Computed values

We ran HSE06 + SOC on holes in CaBi2B4O10 [P-1] and found that its Seebeck coefficient at 300 K (doping 1e+18 per cm³) is 698 μV/K, its Seebeck coefficient at 300 K (doping 1e+19 per cm³) is 500 μV/K, its Seebeck coefficient at 300 K (doping 1e+20 per cm³) is 302 μV/K and its Seebeck coefficient at 300 K (doping 1e+21 per cm³) is 105 μV/K.
When GaPt4Sc5 [#123] is calculated with AM05 (remark: doubtful), the density of states within about 0.2 eV of the Fermi level is 0.600 states/eV per atom.
When C8H12CuN6O4 [#2] is calculated with HSE, the sizes of the largest moments within atomic spheres (Cu) is 0.71 μB.
We ran r²SCAN on Ag3Au2Cu4 [#12] and found that its states at Fermi level with spin-orbit coupling is 0.27 per eV per atom.
When Cu3S2Te2V [#35] is calculated with r²SCAN, the mean electron mass is 1.90 m_e.
We ran r²SCAN on Sc3CoNi2 [P4/mmm] and found that its plasma frequency is 5.27 eV, its rms Fermi velocity is 5.76 ×10⁵ m/s, its resistivity times mean free path is 10.7 ×10⁻¹⁶ Ω m², its lowest plasma frequency is 4.85 eV, its highest plasma frequency is 5.47 eV and its resistivity times mean free path along best axis is 9.57 ×10⁻¹⁶ Ω m².
We ran r²SCAN+rVV10 on F-43m SiGe(110) on Fm-3m PoO2(110) and found that its work of separation is 2.65 J/m² and its shortest distance across is 1.63 Å.
When Hg2Zn3S2Te3 [Imm2] (+1% uniaxial strain along [100]) is calculated with HSE, the calculated smallest direct gap is 0.757 eV, the energy relative to the unstrained cell is 0.516 meV/atom and the uniaxial stress, positive in tension is 0.598 GPa.
We ran r²SCAN on La2CuZnAl6 [P4mm] and found that its permittivity at 633 nm (ε1) is -0.70 and its permittivity at 633 nm (ε2) is 30.
When CsAgO [I4/mmm] is calculated with r²SCAN+rVV10 shifted to the HSE06 gap, the calculated onset above band gap is 0.50 eV, the onset of direct absorption at 10 per μm is 3.88 eV, the direct absorption at 589 nm is 0.00 per μm and the efficiency of an ideal solar cell 0.5 μm thick by direct absorption is 2.2 %.
We ran MACE-MPA-0 (machine-learned potential) on ordered ZrVS3.5Se0.5 [#8] and found that its lowest optical phonon at the zone centre (negative if imaginary) is 23.78 cm⁻¹.
We ran r²SCAN on GePd6Sb2 [#189] and found that its electrons per atom (filled shells, Sb 5s) is 1.6, its band centre from the Fermi level (filled shells, Sb 5s) is -10.35 eV, its electrons per atom (filled shells, Sb 5p) is 3.3 and its band centre from the Fermi level (filled shells, Sb 5p) is -4.59 eV.
When Co4ScSn6 [#121] is calculated with r²SCAN, the elastic constant (C11) is 203 GPa, the elastic constant (C12) is 59.0 GPa, the elastic constant (C13) is 73.7 GPa, the elastic constant (C33) is 214 GPa, the elastic constant (C44) is 61.6 GPa and the elastic constant (C66) is 33.3 GPa.
We ran r²SCAN on LiIrTe2 [R-3m] and found that its energy of formation is -0.5 eV/atom.
We ran r²SCAN on TiCrRhZn [F-43m] and found that its log moment slope with log volume is 0.83 and its hydrostatic bulk modulus is 164 GPa.
We ran HSE on F6FeTi [#5] and found that its calculated band gap is 2.3 eV.
We ran r²SCAN+U on manganese metastannate (MnSnO3) [#161] (at 600 K) and found that its lattice thermal conductivity is 5.2 W/(m K), its isotopically pure lattice thermal conductivity is 5.3 W/(m K), its lattice thermal conductivity in 100 nm grains is 3.6 W/(m K), its lattice thermal diffusivity is 1.6 mm²/s, its isochoric heat capacity is 3.28 MJ/(m³ K) and its heat capacity weighted anharmonic linewidth percent of frequency is 4.4.
When H7Li3Pd2 [#139] (spin-orbit: if heavy) is calculated with anisotropic Eliashberg theory in r²SCAN, the superconducting temperature by anisotropic Eliashberg theory in r2SCAN, with any correction for spin-orbit coupling is 1.3 K.
We ran r²SCAN+U on CuLaO3 [#167] and found that its shear modulus is 71 GPa and its Young's modulus is 187 GPa.
When the B(O) defect in c-indium sesquioxide is calculated with HSE (remark: further charges may be stable), the transition level above valence band (+3/+2) is 2.37 eV, the transition level below conduction band (+3/+2) is 0.23 eV, the transition level above valence band (+2/+1) is 2.50 eV, the transition level below conduction band (+2/+1) is 0.10 eV, the transition level above valence band (+1/0) is 2.57 eV and the transition level below conduction band (+1/0) is 0.03 eV.
We ran r²SCAN on ZnGa2Te4 [P-42m] (on the lattice of ZnAl2Te4) and found that its lowest optical phonon at the zone centre (negative if imaginary) is 58.26 cm⁻¹.
When HfN6Na3U2 [#12] is calculated with r²SCAN, the field gradient Vzz (Hf) is 23.4 ×10²¹ V/m², the field gradient's asymmetry (Hf) is 0.00, the quadrupole coupling size (Hf) is 1910 MHz and the highest NQR line (Hf) is 409 MHz.
When SnP2S6 [R3] (on the r2SCAN+rVV10 structure) is calculated with G0W0@r²SCAN, the calculated least direct gap is 2.67 eV.
We ran r²SCAN on Dy2Ni3Si5 [#72] and found that its unscreened plasma energy of free electrons is 3.37 eV, its least unscreened plasma energy over polarisations is 2.68 eV, its lowest plasmon is 18.12 eV, its sunlight absorbed by an opaque piece is 45 %, its daylight through a 10 nm film is 25 % and its width of hyperbolic range is 0.00 eV.